Calculations on fluorine incorporated on the tellurium sublattice in InGeTe3 (space group P-31m, #162) with hybrid DFT (HSE06) yield a transition level above valence band (+1/-1) of 0.77 eV and a transition level below conduction band (+1/-1) of 0.29 eV.
Calculations on an oxygen-site vacancy in HfGe2O6 (space group C2/c, #15) (Wyckoff site 8f, x = 0.13, y = 0.49, z = 0.95) with DD-RSH-CAM yield a transition level above valence band (+2/0) of 4.58 eV, a transition level below conduction band (+2/0) of 3.55 eV, a transition level above valence band (0/-1) of 6.78 eV, a transition level below conduction band (0/-1) of 1.36 eV, a transition level above valence band (-1/-2) of 6.90 eV and a transition level below conduction band (-1/-2) of 1.24 eV.
With hybrid DFT (HSE06), we obtain for a silicon-on-sulfur antisite defect in monoclinic Cu2SiS3 (at (0.39, 0.08, 0.14), Wyckoff 4a) (remark: further charges may be stable) a transition level above valence band (0/-1) of 0.67 eV, a transition level below conduction band (0/-1) of 1.79 eV, a transition level above valence band (-1/-2) of 1.63 eV and a transition level below conduction band (-1/-2) of 0.82 eV.
With r²SCAN with HSE06 band edges, we obtain for iron incorporated on the copper sublattice in CuGaSeS (space group I212121, #24) a transition level above valence band (+1/0) of 1.03 eV and a transition level below conduction band (+1/0) of 0.71 eV.
With hybrid DFT (HSE06), we obtain for nitrogen incorporated on the selenium sublattice in La3CuSiSe7 (space group P63, #173) (6c position, (x, y, z) = (0.11, 0.58, 0.73)) (remark: further charges may be stable) a transition level above valence band (+1/-1) of 0.37 eV and a transition level below conduction band (+1/-1) of 1.91 eV.
Calculations on Ge on Si's site next to Sc on Si's site in 4H-SiC (space group P63mc) with hybrid DFT (HSE06) yield a transition level above valence band (0/-1) of 0.48 eV and a transition level below conduction band (0/-1) of 2.66 eV.
With r²SCAN with HSE06 band edges, we obtain for silicon incorporated on the boron sublattice in YBO2Se (space group Cmc21, #36) a transition level above valence band (+1/0) of 1.44 eV, a transition level below conduction band (+1/0) of 1.85 eV, a transition level above valence band (0/-1) of 1.64 eV and a transition level below conduction band (0/-1) of 1.65 eV.
With hybrid DFT (HSE06), we obtain for a bismuth-site vacancy in BiB2O4F (space group P32, #145) a transition level above valence band (+2/+1) of 0.91 eV, a transition level below conduction band (+2/+1) of 5.04 eV, a transition level above valence band (+1/0) of 1.58 eV, a transition level below conduction band (+1/0) of 4.37 eV, a transition level above valence band (0/-1) of 1.79 eV and a transition level below conduction band (0/-1) of 4.16 eV.
With r²SCAN with HSE06 band edges, we obtain for bromine incorporated on the selenium sublattice in YCuSe2 (space group P2/m, #10) (2m site at (0.25, 0, 0.67)) (remark: further charges may be stable) a transition level above valence band (+1/0) of 1.58 eV and a transition level below conduction band (+1/0) of 0.02 eV.
Calculations on chromium incorporated on the germanium sublattice in Ge4Se3S (space group P-1, #2) (2i site at (0.24, 0.62, 0.62)) with hybrid DFT (HSE06) yield a transition level above valence band (0/-1) of 1.36 eV and a transition level below conduction band (0/-1) of 0.10 eV.
With r²SCAN with HSE06 band edges, we obtain for fluorine incorporated on the oxygen sublattice in GeTa2O6 (space group Cc, #9) (at (0.42, 0.42, 0.08), Wyckoff 4a) (remark: further charges may be stable) a transition level above valence band (+1/0) of 2.85 eV and a transition level below conduction band (+1/0) of 0.45 eV.
Calculations on sulfur incorporated on the oxygen sublattice in cubic diindium trioxide with hybrid DFT (HSE06) (remark: the host may rearrange around S_O(+6); S_O(+6) may not be converged; the host may rearrange around S_O(+4); S_O(+4) may not be converged) yield a transition level above valence band (+6/+4) of 0.69 eV and a transition level below conduction band (+6/+4) of 1.91 eV.
With r²SCAN+rVV10 with HSE06 band edges, we obtain for Ba vacancy in Ba2SeS (space group R-3m) (remark: further charges may be stable) a transition level above valence band (+4/+2) of 0.04 eV, a transition level below conduction band (+4/+2) of 2.86 eV, a transition level above valence band (+2/-1) of 0.66 eV, a transition level below conduction band (+2/-1) of 2.25 eV, a transition level above valence band (-1/-2) of 0.96 eV and a transition level below conduction band (-1/-2) of 1.94 eV.
With hybrid DFT (HSE06), we obtain for an interstitial hydrogen atom adjacent to a sulfur-site vacancy in tungstenite (tungsten(IV) sulfide) (space group P63/mmc, #194) a transition level above valence band (+1/0) of 0.26 eV, a transition level below conduction band (+1/0) of 1.24 eV, a transition level above valence band (0/-1) of 0.93 eV and a transition level below conduction band (0/-1) of 0.57 eV.
With hybrid DFT (HSE06), we obtain for fluorine incorporated on the oxygen sublattice in Ca2Pt3O8 (space group R-3m, #166) (18h site at (0.15, 0.85, 0.24)) a transition level above valence band (+1/0) of 1.40 eV, a transition level below conduction band (+1/0) of 1.51 eV, a transition level above valence band (0/-1) of 2.16 eV and a transition level below conduction band (0/-1) of 0.75 eV.
With DFT (r2SCAN), we obtain for tantalum incorporated on the hafnium sublattice adjacent to scandium incorporated on the hafnium sublattice in polar orthorhombic hafnium(IV) oxide (space group Pca21, #29) (remark: some electrons of Sc_Hf–Ta_Hf(-4) may be the host's own) a transition level above valence band (-2/-4) of 4.60 eV.
With r²SCAN+rVV10 with HSE06 band edges, we obtain for an erbium-on-cesium antisite defect in CsErZnSe3 (space group Cmcm, #63) (remark: 4f levels left out) a transition level above valence band (+2/0) of 2.07 eV, a transition level below conduction band (+2/0) of 0.98 eV, a transition level above valence band (0/-1) of 2.38 eV, a transition level below conduction band (0/-1) of 0.67 eV, a transition level above valence band (-1/-2) of 2.70 eV and a transition level below conduction band (-1/-2) of 0.35 eV.
Calculations on carbon incorporated on the oxygen sublattice in B-type scandium sesquioxide (at (0, 0, 0), Wyckoff 2a) with r²SCAN with HSE06 band edges (remark: further charges may be stable) yield a transition level above valence band (-1/-2) of 2.94 eV and a transition level below conduction band (-1/-2) of 2.29 eV.